orthorhombic Cs2CuVSe4 [Fddd] was studied in r2SCAN+rVV10, where its volume of the conventional unit cell equals 2015 Å³ and its number of formula units Z equals 8.
Ca2Pt [Pnnm] was studied in DFT (PBE), where its unit cell volume equals 191.0 Å³ and its number of formula units Z equals 2.
Within PET-OMat-S (machine-learned potential), rhombohedral TiSiC2 [R3m] is found to have a volume of the conventional unit cell (hexagonal axes, 12 atoms) of 143.1 Å³.
rhombohedral Mn2ZrTiO6 [R3] was studied in rigid-ion Morse (force field), where its unit cell volume (hexagonal axes, 30 atoms) equals 357.8 Å³.
Within DFT (r2SCAN), cubic Ni2GaAl [Fm-3m] is found to have a unit cell volume of 188.6 Å³, a number of formula units Z of 4 and a volume per atom of 11.79 Å³.
Within PET-MAD-S 1.6 (machine-learned potential), Au2Zn3 [P-3m1] is found to have a cell volume of 86.69 Å³ and a number of atoms in the cell of 5.
Mg2SiO4 [Fddd] was studied in rigid-ion Morse (force field), where its unit-cell volume equals 610.6 Å³, its number of atoms in the cell equals 56 and its volume per atom equals 10.90 Å³.
Within DFT (LDA), hexagonal YPd3Al2 [P6/mmm] is found to have a volume of the unit cell (6 atoms) of 100.3 Å³.
Within PET-OMat-S (machine-learned potential), Pt3Co [Pm-3m] is found to have a cell volume V of 58.52 Å³ and a number of atoms in the cell of 4.
Ge-IV was studied in PET-OMat-S (machine-learned potential), where its unit-cell volume (16 atoms) equals 348.8 Å³ and its volume per atom equals 21.80 Å³.
Within DFT (r2SCAN), orthorhombic La3RuIn [Pnma] is found to have a volume of the conventional unit cell (20 atoms) of 611.6 Å³.
Within PBEsol0, orthorhombic OsSbP [Pmn21] is found to have a unit cell volume of 104.3 Å³ and a number of atoms in the cell of 6.
cubic ScMgNi2 [Fm-3m] was studied in DFT (r2SCAN), where its unit cell volume (Z = 4) equals 234.4 Å³ and its volume per atom equals 14.65 Å³.
orthorhombic ZrHfO4 [Cmmm] was studied in MACE-MPA-0 (machine-learned potential), where its conventional cell volume equals 156.5 Å³, its number of formula units Z equals 2 and its volume per atom equals 13.04 Å³.
Within DFT (PBEsol), tetragonal YGa2AlN4 [P-42m] is found to have a unit cell volume (8 atoms) of 100.9 Å³ and a volume per atom of 12.61 Å³.
Within r2SCAN+rVV10, monoclinic C6H4CsNO3 [P21/c] is found to have a volume of the conventional unit cell of 724.8 Å³ and a number of atoms in the cell of 60.
hexagonal HfPtGa [P-6m2] was studied in PBEsol+SOC, where its cell volume V (Z = 1) equals 49.35 Å³ and its volume per atom equals 16.45 Å³.
Within MACE-MPA-0 (machine-learned potential), rhombohedral Li2MgC2O6 [R-3m] is found to have a conventional cell volume (hexagonal axes) of 341.9 Å³ and a number of formula units Z of 3.
Within r2SCAN+U, olivine LiNiAsO4 is found to have a cell volume (28 atoms) of 295.7 Å³.
rhombohedral LuZnPTe [R-3m] was studied in rev-vdW-DF2, where its unit-cell volume (hexagonal axes, 24 atoms) equals 580.3 Å³.
Bi2S2Se [Immm] was studied in MS-B86bl, where its unit cell volume (10 atoms) equals 305.7 Å³.
hexagonal CsLaTi2S6 [P-6m2] was studied in DFT (PBEsol), where its volume of the unit cell (10 atoms) equals 211.2 Å³.
monoclinic Ba15MgZr12Ti4O48 [Cm] was studied in r2SCANh, where its unit-cell volume equals 2280 Å³, its number of atoms in the cell equals 160 and its volume per atom equals 14.25 Å³.
tetragonal Ag2AuTlTiTe4 [P-42m] was studied in DFT (PBEsol), where its cell volume equals 286.0 Å³, its number of atoms in the cell equals 9 and its volume per atom equals 31.77 Å³.